Simulation summary

| formula | symmetry | functional | result |
|---|---|---|---|
| LuRaSi4N7 | P6_3mc, No. 186 | DFT (r2SCAN) | hull distance 0.0 meV per atom; cohesive energy Ec 5.90 eV per atom; theoretical density 6.51 g/cm3; ΔEf with SOC -1.439 eV per atom |
| Ti2ScO5 | Cc, No. 9 | r2SCAN+U | elastic constant C11 280 GPa; elastic constant C12 127 GPa; elastic constant C13 142 GPa; elastic constant C22 337 GPa; elastic constant C23 117 GPa; elastic constant C33 297 GPa |